Computed values

CrAl₄ in I4/m by LDA → cell volume V (Z = 2) 138.6 Å³
Ni7GaAs2Te2 in I4/mmm by r2SCAN → unit cell volume (Z = 2) 366.5 Å³
Sn₄PbAs₂ in P1 by HSE06 → unit cell volume (Z = 2) 434.3 Å³, volume per atom 31.02 Å³
Mg2Hg3Te5 in I-4m2 by PBEsol → volume of the unit cell 682.2 Å³, number of atoms in the cell 20